rhombohedral ScZr$_{2}$Rh$_{4}$Zn in R$\bar{3}$m, #166 was studied in r²SCAN, where its ΔE$_{hull}$ equals 24 meV/atom, its cohesive energy equals 5.72 eV per atom, its density of states at the Fermi level equals 0.60 per eV per atom, its Sommerfeld constant without mass enhancement equals 11.36 mJ/(mol K²) and its calculated density equals 8.99 g/cm³.
Mg2HfTaN4 in P2/m was studied in r²SCAN, where its ΔE$_{hull}$ equals 67 meV/atom, its cohesive energy equals 6.07 eV per atom, its density of states at the Fermi level equals 0.20 per eV per atom, its Sommerfeld constant without mass enhancement equals 3.76 mJ/(mol K²), its calculated density equals 8.96 g/cm³ and its E$_{form}$ (SOC) equals -1.452 eV per atom.
Within r²SCAN, hexagonal Ti$_{3}$Rh$_{2}$Pd$_{3}$ in P$\bar{6}$2m, #189 is found to have a ΔE$_{hull}$ of 73 meV/atom, a cohesive energy of 5.32 eV per atom, a density of states at the Fermi level of 0.87 per eV per atom, a Sommerfeld constant without mass enhancement of 16.40 mJ/(mol K²) and a calculated density of 9.13 g/cm³.
Within GGA-PBEsol, Al2S2Se in Imm2 is found to have a lowest zone-centre optic mode frequency (negative when imaginary) of 51.20 1/cm, a mean coefficient of linear thermal expansion at T = 300 K of 7.995 10⁻⁶/K, a Grüneisen parameter at 300 K of 0.485, an isobaric heat capacity at 300 K of 108.00 J/(mol K) and an entropy (298.15 K) of 134.85 J/(mol K).
Within r²SCAN, orthorhombic NiPdCu$_{2}$ in Pmmn, #59 is found to have a ΔE$_{hull}$ of 93 meV/atom, a cohesive energy of 4.13 eV per atom, a density of states at the Fermi level of 0.56 per eV per atom, a Sommerfeld constant without mass enhancement of 5.28 mJ/(mol K²) and a calculated density of 9.95 g/cm³.
orthorhombic HfPtGe in Pnma, #62 was studied in r²SCAN, where its ΔE$_{hull}$ equals 108 meV/atom, its cohesive energy equals 6.27 eV per atom, its density of states at the Fermi level equals 0.05 per eV per atom, its Sommerfeld constant without mass enhancement equals 0.36 mJ/(mol K²), its calculated density equals 14.71 g/cm³ and its E$_{form}$ (SOC) equals -0.946 eV per atom.
monoclinic AlEu2O6Ti in P2_1/c was studied in r²SCAN, where its ΔE$_{hull}$ equals 0.0 meV/atom, its cohesive energy equals 6.40 eV per atom, its density of states at the Fermi level equals 1.00 per eV per atom, its Sommerfeld constant without mass enhancement equals 23.6 mJ/(mol K²) and its calculated density equals 7.10 g/cm³.
Within r²SCAN, triclinic Ho$_{2}$Zn(SO$_{4}$)$_{2}$(TeO$_{3}$)$_{2}$ in P$\bar{1}$, #2 is found to have a vibrational entropy at 50 K of 38 J/(mol K), a vibrational entropy at 100 K of 126 J/(mol K), a vibrational entropy at 200 K of 292 J/(mol K), a vibrational entropy at 298 K of 426 J/(mol K), a vibrational entropy at 600 K of 722 J/(mol K) and a vibrational entropy at 1000 K of 968 J/(mol K).
Within r²SCAN, monoclinic Ca$_{8}$Ga$_{2}$Si in C2/m, #12 is found to have a ΔE$_{hull}$ of 40 meV/atom, a cohesive energy of 2.80 eV per atom, a density of states at the Fermi level of 0.38 per eV per atom, a Sommerfeld constant without mass enhancement of 9.9 mJ/(mol K²) and a calculated density of 2.43 g/cm³.
Within GGA-PBEsol, cubic NaAlGe in F$\bar{4}$3m, #216 is found to have a lowest zone-centre optic mode frequency (negative when imaginary) of 239.4 1/cm, a mean coefficient of linear thermal expansion at T = 300 K of 17.32 10⁻⁶/K, a Grüneisen parameter at 300 K of 1.370, an isobaric heat capacity at 300 K of 70.56 J/(mol K) and an entropy (298.15 K) of 88.77 J/(mol K).
hexagonal ordered Mg$_{1.5}$Hg$_{1.5}$Pd in P$\bar{6}$2m, #189 was studied in r²SCAN, where its ΔE$_{hull}$ equals 0.0 meV/atom, its cohesive energy equals 2.27 eV per atom, its density of states at the Fermi level equals 0.24 per eV per atom, its Sommerfeld constant without mass enhancement equals 2.24 mJ/(mol K²), its calculated density equals 9.83 g/cm³ and its E$_{form}$ (SOC) equals -0.452 eV per atom.
rhombohedral HfZrVS$_{6}$ in R3, #146 (same cell size and shape as HfZrVSe$_{6}$) was studied in PBEsol+DMFT, where its coefficient of the T-linear term in the electronic heat capacity equals 68.571 mJ/(mol K²).
Within r²SCAN+rVV10, rhombohedral Ti$_{3}$NbSe$_{8}$ in R$\bar{3}$m, #166 is found to have a ΔE$_{hull}$ of 25 meV/atom, a cohesive energy of 4.80 eV per atom, a density of states at the Fermi level of 0.44 per eV per atom, a Sommerfeld constant without mass enhancement of 12.5 mJ/(mol K²) and a calculated density of 5.31 g/cm³.
Within r²SCAN+rVV10, tetragonal TiTaSe in P4/nmm, #129 is found to have a ΔE$_{hull}$ of 20 meV/atom, a cohesive energy of 6.18 eV per atom, a density of states at the Fermi level of 0.55 per eV per atom, a Sommerfeld constant without mass enhancement of 3.90 mJ/(mol K²), a calculated density of 9.21 g/cm³ and an E$_{form}$ (SOC) of -0.861 eV per atom.
hexagonal BaLa$_{3}$S$_{4}$ in P6$_{3}$/mmc, #194 was studied in r²SCAN+rVV10, where its ΔE$_{hull}$ equals 26 meV/atom, its cohesive energy equals 5.84 eV per atom, its density of states at the Fermi level equals 0.48 per eV per atom, its Sommerfeld constant without mass enhancement equals 9.04 mJ/(mol K²) and its calculated density equals 5.30 g/cm³.
Within r²SCAN, tetragonal Y$_{2}$Ni$_{2}$In in P4/mbm, #127 is found to have a ΔE$_{hull}$ of 34 meV/atom, a cohesive energy of 4.49 eV per atom, a density of states at the Fermi level of 0.63 per eV per atom, a Sommerfeld constant without mass enhancement of 7.35 mJ/(mol K²) and a calculated density of 6.85 g/cm³.
Within r²SCAN, orthorhombic Ir$_{3}$Zn$_{2}$Ga in Cmmm, #65 is found to have a ΔE$_{hull}$ of 16 meV/atom, a cohesive energy of 4.86 eV per atom, a density of states at the Fermi level of 0.29 per eV per atom, a Sommerfeld constant without mass enhancement of 4.14 mJ/(mol K²), a calculated density of 15.82 g/cm³ and an E$_{form}$ (SOC) of -0.309 eV per atom.
Within r²SCAN, tetragonal Gd$_{5}$Au$_{2}$Sb in I4/mcm, #140 is found to have a ΔE$_{hull}$ of 12 meV/atom, a cohesive energy of 4.50 eV per atom, a density of states at the Fermi level of 0.91 per eV per atom, a Sommerfeld constant without mass enhancement of 17.12 mJ/(mol K²), a calculated density of 9.90 g/cm³ and an E$_{form}$ (SOC) of -0.838 eV per atom.
orthorhombic Nb$_{6}$MoRu$_{5}$ in Immm, #71 was studied in r²SCAN, where its ΔE$_{hull}$ equals 47 meV/atom, its cohesive energy equals 6.56 eV per atom, its density of states at the Fermi level equals 0.88 per eV per atom, its Sommerfeld constant without mass enhancement equals 25.0 mJ/(mol K²) and its calculated density equals 10.09 g/cm³.
tetragonal FeRu$_{4}$In$_{5}$ in P4/mmm, #123 (pressure: 7.5 GPa) was studied in PBEsol+DMFT, where its coefficient of the T-linear term in the electronic heat capacity equals 57.12 mJ/(mol K²).
rhombohedral MgPt$_{2}$Zn$_{2}$Ga$_{2}$ in R$\bar{3}$m, #166 was studied in r²SCAN, where its ΔE$_{hull}$ equals 23 meV/atom, its cohesive energy equals 3.68 eV per atom, its density of states at the Fermi level equals 0.21 per eV per atom, its Sommerfeld constant without mass enhancement equals 3.50 mJ/(mol K²), its calculated density equals 10.23 g/cm³ and its E$_{form}$ (SOC) equals -0.566 eV per atom.
Within GGA-PBEsol, orthorhombic InAl$_{2}$P$_{2}$As in Imm2, #44 is found to have a lowest zone-centre optic mode frequency (negative when imaginary) of 77.17 1/cm, a mean coefficient of linear thermal expansion at T = 300 K of 3.605 10⁻⁶/K, a Grüneisen parameter at 300 K of 0.511, an isobaric heat capacity at 300 K of 131.04 J/(mol K) and an entropy (298.15 K) of 162.84 J/(mol K).
TiTaAl2 in Pmmm was studied in GGA-PBEsol, where its lowest zone-centre optic mode frequency (negative when imaginary) equals 91.70 1/cm, its mean coefficient of linear thermal expansion at T = 300 K equals 8.054 10⁻⁶/K, its Grüneisen parameter at 300 K equals 1.460, its isobaric heat capacity at 300 K equals 92.40 J/(mol K) and its entropy (298.15 K) equals 107.20 J/(mol K).
Within PBEsol+DMFT, orthorhombic TiCo$_{6}$Al$_{6}$ in Immm, #71 (biaxial ε$_{∥}$ = -1%, (001) plane) is found to have a coefficient of the T-linear term in the electronic heat capacity of 56.99 mJ/(mol K²).